Computed values

| Formula | Space group | Case | Theory | Remark | Result |
|---|---|---|---|---|---|
| Sr3ZnPtO6 | R-3c | oxygen vacancy defect | r2SCAN with HSE06 band edges | further charges may be stable | number of unpaired spins in charge state +2 0.00; number of unpaired spins in charge state +1 1; number of unpaired spins in charge state 0 0.00 |
| BaSbO2Cl | Cmcm | europium incorporated on the antimony sublattice | r2SCAN with HSE06 band edges | further charges may be stable | number of unpaired spins in charge state 0 6; number of unpaired spins in charge state -1 7 |
| CdZnS2 | Pna21 | nitrogen incorporated on the sulfur sublattice, 4a site at (0.07, 0.61, 0.64) | r2SCAN with HSE06 band edges | further charges may be stable | number of unpaired spins in charge state +2 1; number of unpaired spins in charge state 0 1; number of unpaired spins in charge state -1 0.00 |
| Zn2TaN3 | Cmc21 | zinc vacancy defect | r2SCAN with HSE06 band edges | - | number of unpaired spins in charge state +1 1; number of unpaired spins in charge state 0 0.00; number of unpaired spins in charge state -1 1; number of unpaired spins in charge state -2 0.00 |
| Y3GaS6 | Cmc21 | magnesium incorporated on the gallium sublattice | r2SCAN with HSE06 band edges | - | number of unpaired spins in charge state +1 0.00; number of unpaired spins in charge state 0 1; number of unpaired spins in charge state -1 0.00 |
| 15R-SiC | R3m | silicon on the carbon site, 3a site at (0, 0, 0.05) | r2SCAN with HSE06 band edges | - | number of unpaired spins in charge state +1 1; number of unpaired spins in charge state 0 0.00 |
| ZnSn2O5 | Cmcm | interstitial O | r2SCAN with HSE06 band edges | - | number of unpaired spins in charge state +2 0.00; number of unpaired spins in charge state +1 1; number of unpaired spins in charge state 0 0.00; number of unpaired spins in charge state -2 0.00 |
| Sr2O(CN2) | R-3m | oxygen vacancy defect | r2SCAN with HSE06 band edges | further charges may be stable | number of unpaired spins in charge state +2 0.00; number of unpaired spins in charge state +1 1; number of unpaired spins in charge state 0 0.00 |
| clinopyroxene ZnSiO3 | C2/c | Zn vacancy, site 4e at 0 0.77 0.25 | r2SCAN with HSE06 band edges | - | number of unpaired spins in charge state +3 1; number of unpaired spins in charge state +2 0.00; number of unpaired spins in charge state -1 1; number of unpaired spins in charge state -2 0.00 |
| anti-K2NiF4-type Ca4Bi2O | - | bismuth vacancy defect | r2SCAN+rVV10 with HSE06 band edges | - | number of unpaired spins in charge state +2 1; number of unpaired spins in charge state +1 0.00; number of unpaired spins in charge state 0 1 |
| WSeS | P-6m2 | selenium interstitial | r2SCAN+rVV10 with HSE06 band edges | - | number of unpaired spins in charge state +1 1; number of unpaired spins in charge state 0 0.00 |
| SrLa2O4 | Fd-3m | oxygen vacancy defect | r2SCAN with HSE06 band edges | further charges may be stable | number of unpaired spins in charge state +2 0.00; number of unpaired spins in charge state +1 1; number of unpaired spins in charge state 0 0.00 |
| In4As3P | Pmm2 | As on In's site, site 1a at 0 0 0 | r2SCAN+rVV10 with HSE06 band edges | further charges may be stable | number of unpaired spins in charge state +2 0.00; number of unpaired spins in charge state +1 1 |
| CaMg(AsO4)F | C2/c | arsenic vacancy defect | r2SCAN with HSE06 band edges | - | number of unpaired spins in charge state +2 1; number of unpaired spins in charge state +1 0.00; number of unpaired spins in charge state 0 1; number of unpaired spins in charge state -1 0.00; number of unpaired spins in charge state -2 1 |
| X2-Y2SiO5 | - | silicon vacancy defect | r2SCAN with HSE06 band edges | - | number of unpaired spins in charge state -4 0.00 |
| 3R-AgGaO2 | - | oxygen interstitial | r2SCAN with HSE06 band edges | - | number of unpaired spins in charge state +1 1; number of unpaired spins in charge state 0 2; number of unpaired spins in charge state -1 1 |
| Na2LuMoO4(PO4) | Ibca | molybdenum on the lutetium site | r2SCAN with HSE06 band edges | - | number of unpaired spins in charge state +3 0.00; number of unpaired spins in charge state +2 1; number of unpaired spins in charge state +1 2; number of unpaired spins in charge state 0 3 |
| rutile HfO2 | P42/mnm | hafnium interstitial | r2SCAN with HSE06 band edges | further charges may be stable | number of unpaired spins in charge state -4 0.00 |
| α-quartz GeO2 | P3121 | sulfur incorporated on the oxygen sublattice | r2SCAN with HSE06 band edges | further charges may be stable | number of unpaired spins in charge state +4 0.00; number of unpaired spins in charge state +3 1; number of unpaired spins in charge state +1 1; number of unpaired spins in charge state 0 0.00 |
| Zn2WO4 | C2/c | fluorine incorporated on the oxygen sublattice, crystallographic site 8f, atomic coordinates (0.15, 0.29, 0.68) | r2SCAN with HSE06 band edges | further charges may be stable | number of unpaired spins in charge state +1 0.00; number of unpaired spins in charge state 0 1; number of unpaired spins in charge state -1 0.00 |
| CaMgSe2 | R-3m | nitrogen incorporated on the selenium sublattice | r2SCAN with HSE06 band edges | - | number of unpaired spins in charge state +2 1; number of unpaired spins in charge state +1 0.00; number of unpaired spins in charge state -1 0.00 |
| α-quartz SiO2 | P3221 | C on Si's site | r2SCAN with HSE06 band edges | - | number of unpaired spins in charge state +1 1; number of unpaired spins in charge state 0 0.00; number of unpaired spins in charge state -2 0.00 |
| LiNbO3-type MgTiO3 | R3c | interstitial H | r2SCAN with HSE06 band edges | - | number of unpaired spins in charge state +1 0.00; number of unpaired spins in charge state 0 1; number of unpaired spins in charge state -1 0.00 |
| hexagonal MoTe2 | - | iodine incorporated on the tellurium sublattice | r2SCAN+rVV10 with HSE06 band edges | - | number of unpaired spins in charge state +1 0.00; number of unpaired spins in charge state 0 1 |
| Ba2NH | R-3m | nitrogen interstitial | r2SCAN with HSE06 band edges | further charges may be stable | number of unpaired spins in charge state +3 0.00; number of unpaired spins in charge state +2 1; number of unpaired spins in charge state +1 2; number of unpaired spins in charge state -1 0.00 |
| Ba3(VO)2(PO4)4 | P-1 | lanthanum incorporated on the barium sublattice, crystallographic site 2i, (x, y, z) = (0.42, 0.79, 0.41) | r2SCAN with HSE06 band edges | further charges may be stable | number of unpaired spins in charge state +1 0.00; number of unpaired spins in charge state 0 1 |
| In2Se3 | Imm2 | fluorine incorporated on the selenium sublattice, 2a site at (0, 0, 0.28) | r2SCAN+rVV10 with HSE06 band edges | - | number of unpaired spins in charge state +1 0.00; number of unpaired spins in charge state 0 1; number of unpaired spins in charge state -1 0.00 |
| SrSnSi3O9 | P-6c2 | tin on the silicon site | r2SCAN with HSE06 band edges | - | number of unpaired spins in charge state 0 0.00; number of unpaired spins in charge state -1 1; number of unpaired spins in charge state -2 0.00 |
| Cd2Sn2SbP3 | C2 | niobium incorporated on the tin sublattice | r2SCAN+rVV10 with HSE06 band edges | - | number of unpaired spins in charge state +1 0.00; number of unpaired spins in charge state 0 1 |
| K2AgAs3Se6 | P21/c | potassium vacancy defect, atomic position 4e: 0.08, 0.12, 0.24 | r2SCAN+rVV10 with HSE06 band edges | - | number of unpaired spins in charge state 0 1; number of unpaired spins in charge state -1 0.00 |
| Y2(CO3)3 | I213 | chlorine incorporated on the oxygen sublattice, Wyckoff site 12b, x = 0.48, y = 0, z = 0.25 | r2SCAN with HSE06 band edges | further charges may be stable | number of unpaired spins in charge state +1 0.00; number of unpaired spins in charge state 0 1; number of unpaired spins in charge state -1 0.00 |
| Zr3GeO8 | I-42m | oxygen vacancy defect, crystallographic site 8i, (x, y, z) = (0.21, 0.21, 0.41) | r2SCAN with HSE06 band edges | further charges may be stable | number of unpaired spins in charge state +2 0.00; number of unpaired spins in charge state 0 0.00; number of unpaired spins in charge state -1 1; number of unpaired spins in charge state -2 0.00 |